Q: What does r2SCAN+rVV10 with HSE06 band edges give for an O-on-Cl substitution in orthorhombic CsAgCl2 (site 4c at 0 0.72 0.25, in the growth that favours it most) (remark: further charges may be stable)?
A: The defect formation energy with E_F halfway between the VBM and CBM is 1.16 eV.

Q: What does r²SCAN give for orthorhombic LiSrTa2O6F (#74)?
A: The convex hull distance ΔE_hull is 30 meV atom⁻¹, the cohesive energy per atom is 6.63 eV per atom, the mass density is 6.64 g/cm^3 and the SOC-corrected formation energy is -3.241 eV per atom.

Q: What does r2SCAN+rVV10 with HSE06 band edges give for the XeF4(11-1) (P2_1/c)/MgWO4(11-1) (P2/c) heterointerface?
A: The valence band offset (XeF4 relative to MgWO4) is -1.48 eV and the conduction band offset (XeF4 relative to MgWO4) is -1.64 eV.

Q: What does r²SCAN give for monoclinic Ca11Fe2N10 (#8)?
A: The Curie transition temperature is 9.3 K, the mean-field estimate of the ordering temperature is 13 K, the paramagnetic Curie temperature θ_p is 6.0 K and the width of the magnon spectrum is 5.0 meV.

Task: estimate the r²SCAN result for tetragonal TiCo4Ge6 (#121).
Answer: mean ε2 over 800–2500 nm (interband only, no Drude term) 21

Task: estimate the r2SCAN+rVV10 with HSE06 band edges result for a Te-on-Se antisite defect in tetragonal Ba4In2Te2Se5 (#127) (site 8k at 0.34 0.84 0.2) (remark: further charges may be stable).
Answer: no-phonon line energy for electron trapping by the defect in charge state +1 2.36 eV, d_FC (electron capture, initial charge state +1) 0.46 eV, average phonon energy ⟨ħω⟩ for electron trapping at a defect of charge +1 14 meV, lower-bound Huang-Rhys factor for capture of an electron by the defect with charge +1 33.8, classical barrier for electron capture by multiphonon emission at a center of charge +1 1.96 eV and emission peak energy for radiative electron capture in charge state +1 1.90 eV

Q: What does r²SCAN give for orthorhombic CaAgAl3 (#63)?
A: The shear modulus G is 33.1 GPa, the E is 85.8 GPa, the Poisson's ratio ν is 0.29, the mass density is 3.72 g/cm^3, the bulk modulus under hydrostatic loading is 69.3 GPa and the A^U is 0.63.

Task: estimate the r2SCAN+D3(BJ) result for YPdBC (P4/nmm).
Answer: ΔH_f -0.67 eV per atom

Task: estimate the r²SCAN result for orthorhombic Sc2TiIn (#63).
Answer: shear modulus G 41.4 GPa, E 105 GPa, Poisson's ratio ν 0.26, mass density 4.81 g/cm^3, bulk modulus under hydrostatic loading 73.6 GPa and A^U 0.17

Q: What does PBEsol+DMFT give for the (001) surface of tetragonal CoPt (#141) (9.4 Å film)?
A: The largest persistent d-electron local moment in the paramagnet is 1.725 μ_B, the instantaneous d-shell moment (maximum over sites) is 1.956 μ_B and the ratio of the quasiparticle effective mass to the band mass is 3.339.

Task: estimate the r²SCAN result for HfNi5 (P6/mmm).
Answer: ΔH_f -0.27 eV per atom

Task: estimate the r2SCAN+U result for trigonal ZnCoTeO6 (#163).
Answer: CBM effective mass 6.40 m_e